{"formula": "cesium tin phosphide Cs2SnP2", "sg": "C2/c", "xc": "r2SCAN+rVV10", "total magnetic moment per formula unit [μB]": 0.00}
{"formula": "chromium(III) oxide (Cr2O3)", "sg": "Immm", "xc": "sX-LDA", "remark": "not the ground state", "total magnetic moment per formula unit [μB]": 6.0}
{"formula": "potassium bismuth telluride K3BiTe3", "sg": "P2_13", "xc": "r2SCAN+rVV10", "total magnetic moment per formula unit [μB]": 0.00}
{"formula": "NaPuH2F6", "sg": "P2_1/c", "xc": "r2SCAN", "total magnetic moment per formula unit [μB]": 0.00}